First-principles data

compound	symmetry	theory	C$_v$(50 K) [J/(mol K)]	C$_v$(100 K) [J/(mol K)]	C$_v$(200 K) [J/(mol K)]	C$_v$(298 K) [J/(mol K)]	C$_v$(600 K) [J/(mol K)]	C$_v$(1000 K) [J/(mol K)]
Cu$_3$VTe$_2$Se$_2$	No. 35	r²SCAN	66.4	131.2	176.0	188.0	196.8	198.4